DFT results

Cu2UCl6 in P-62m by r2SCAN+rVV10 → cell volume 193.4 Å³, number of atoms in the cell 9, volume per atom 21.49 Å³
CuGaAl in P4/nmm by PET-MAD-S 1.6 (machine-learned potential) → volume of the conventional unit cell (Z = 2) 95.41 Å³, volume per atom 15.90 Å³
Mg2Si in Fm-3m by PET-OMat-S (machine-learned potential) → cell volume (12 atoms) 258.1 Å³
Cd4Hg2SSe5 in P3m1 by PBE+D3 → cell volume V (12 atoms) 343.5 Å³, volume per atom 28.62 Å³
Ag4TeO5 in I4/m by PBEsol → unit cell volume (20 atoms) 268.0 Å³
RbCuS in Cmcm by r²SCAN → volume of the unit cell (12 atoms) 404.6 Å³
MnAlSi in P4/nmm by PBEsol → cell volume V (Z = 2) 81.92 Å³, volume per atom 13.65 Å³
ordered Zr0.5Ti0.5O2 in P4/mmm by r²SCAN → unit cell volume 60.69 Å³, number of atoms in the cell 6, volume per atom 10.12 Å³
Nb3GeC in Cmcm by r²SCAN → unit cell volume (20 atoms) 295.2 Å³
W6PtAl in Pm-3 by HSE12s → unit-cell volume 122.7 Å³, number of atoms in the cell 8
HfNiBi in Pmma by r²SCAN → unit-cell volume (Z = 2) 134.6 Å³, volume per atom 22.43 Å³
Cu2Au5In in P4/mmm by r²SCAN → unit cell volume (Z = 1) 131.6 Å³
Pd3Pt3GeSi2 in P-6 by LAK → volume of the conventional unit cell 137.7 Å³, number of atoms in the cell 9
YThSi2 in P21/m by r²SCAN → unit cell volume (Z = 2) 185.0 Å³
Zn2SnGeO6 in R3 by MACE-MPA-0 (machine-learned potential) → unit-cell volume (hexagonal axes, 30 atoms) 333.9 Å³, volume per atom 11.13 Å³
TaNbVN3 in P-6 by SevenNet-0 (machine-learned potential) → volume of the unit cell 65.80 Å³, number of atoms in the cell 6